| formula | symmetry | theory | ρ [g/cm3] | energy relative to the most stable decomposition products [meV per atom] | E_coh [eV/atom] | density of states at the Fermi level [per eV per atom] | measured |
|---|---|---|---|---|---|---|---|
| MnV2O4 | Fd-3m | PBE | 4.81 | 17 | 5.90 | 0.56 | density 4.76 g/cm³ (cubic spinel, pycnometry) |